DFT results

| crystal | space group | theory | result |
|---|---|---|---|
| PdPt2Ag6 | C2/m | r²SCAN | volume of the unit cell (Z = 2) 298.3 Å³; volume per atom 16.57 Å³ |
| SnHfS3 | Cmc21, #36 | r²SCAN+rVV10 | conventional cell volume (Z = 4) 457.0 Å³ |
| FeTiS2 | P-3m1 | r²SCAN+rVV10 | cell volume 59.24 Å³; number of formula units Z 1 |
| W2NbS4Te2 | Cm, #8 | rVV10 | unit-cell volume (Z = 2) 389.0 Å³ |
| RbCr(C2O4)2·2H2O | C2/m, #12 | r²SCAN+U | unit cell volume (Z = 2) 490.0 Å³ |
| 2H-WSe2 | P63/mmc, #194 | MACE-MPA-0+D3(BJ) (machine-learned potential) | volume of the unit cell 123.6 Å³; number of formula units Z 2 |
| Hf2C | P-31m, #162 | GGA-PBEsol | unit cell volume (9 atoms) 142.2 Å³; volume per atom 15.80 Å³ |
| Cu3MgCa2 | P63/mmc, #194 | r²SCAN | unit cell volume 232.7 Å³; number of formula units Z 2 |